Simulation summary

Experiment gives SnS (phase not stated) a band gap of 1.1 eV (indirect, bulk). DSH gives stannous sulfide (SnS) (P2₁/m) a calculated band gap of 0.51 eV. r2SCAN meta-GGA gives the (0001) surface of Ti₂CO (R-3m) a surface energy of 1.73 J m-2. r2SCAN meta-GGA gives Sc₃Ru₂Zn (P4/mmm) an average QTAIM charge of Sc of 1.48 e, an average QTAIM charge of Ru of -1.69 e and an average QTAIM charge of Zn of -1.07 e. r2SCAN meta-GGA predicts that Ta2Ru5SnB2 (P4/mbm) has a volume-normalized absorption cross section of a small nanosphere in water (400–700 nm) of 7.3 μm²/μm³ and a volume-normalized absorption cross section of a small nanosphere in water (700–1350 nm) of 2.6 μm²/μm³.